DFT results

According to r2SCAN meta-GGA, TiMnRhPt [F-43m] has a reflectance (λ = 450 nm) of 50 %, a reflectance (λ = 550 nm) of 52 %, a reflectance (λ = 633 nm) of 48 % and a reflectance (λ = 650 nm) of 49 %.
At the r2SCAN meta-GGA level, Co2Pr5B6 [R-3m] shows a reflectance (λ = 450 nm) of 57 %, a reflectance (λ = 550 nm) of 57 %, a reflectance (λ = 633 nm) of 54 % and a reflectance (λ = 650 nm) of 53 %.
At the r2SCAN meta-GGA level, Pd5TiSb [P4/mmm] shows a reflectance (λ = 450 nm) of 60 %, a reflectance (λ = 550 nm) of 65 %, a reflectance (λ = 633 nm) of 66 % and a reflectance (λ = 650 nm) of 66 %.
At the r2SCAN meta-GGA level, Al4ZnPt [I41/amd] shows a reflectance (λ = 450 nm) of 49 %, a reflectance (λ = 550 nm) of 34 %, a reflectance (λ = 633 nm) of 43 % and a reflectance (λ = 650 nm) of 48 %.
At the r2SCAN meta-GGA level, Cu2Ni6N [Fm-3m] shows a reflectance (λ = 450 nm) of 54 %, a reflectance (λ = 550 nm) of 50 %, a reflectance (λ = 633 nm) of 55 % and a reflectance (λ = 650 nm) of 56 %.
At the r2SCAN meta-GGA level, MgPd4Sn [C2/m] shows a reflectance (λ = 450 nm) of 45 %, a reflectance (λ = 550 nm) of 55 %, a reflectance (λ = 633 nm) of 61 % and a reflectance (λ = 650 nm) of 62 %.
At the r2SCAN+U level, UBa6O8 [Fm-3m] shows a reflectance (λ = 450 nm) of 8 %, a reflectance (λ = 550 nm) of 8 %, a reflectance (λ = 633 nm) of 4 % and a reflectance (λ = 650 nm) of 7 %.
At the r2SCAN meta-GGA level, α-IrV [Cmmm] shows a reflectance (λ = 450 nm) of 62 %, a reflectance (λ = 550 nm) of 61 %, a reflectance (λ = 633 nm) of 62 % and a reflectance (λ = 650 nm) of 62 %.
At the r2SCAN meta-GGA level, Ga2CuMg [Cmcm] shows a reflectance (λ = 450 nm) of 70 %, a reflectance (λ = 550 nm) of 66 %, a reflectance (λ = 633 nm) of 63 % and a reflectance (λ = 650 nm) of 63 %.
At the r2SCAN meta-GGA level, Zn2Ir4TiGe [P4/mmm] shows a reflectance (λ = 450 nm) of 54 %, a reflectance (λ = 550 nm) of 50 %, a reflectance (λ = 633 nm) of 46 % and a reflectance (λ = 650 nm) of 46 %.
According to r2SCAN meta-GGA, SnZnCu2Se3S [Cm] has a reflectance (λ = 450 nm) of 24 %, a reflectance (λ = 550 nm) of 26 %, a reflectance (λ = 633 nm) of 25 % and a reflectance (λ = 650 nm) of 25 %.
According to r2SCAN meta-GGA, Al2AuBaSi [I4mm] has a reflectance (λ = 450 nm) of 53 %, a reflectance (λ = 550 nm) of 54 %, a reflectance (λ = 633 nm) of 48 % and a reflectance (λ = 650 nm) of 46 %.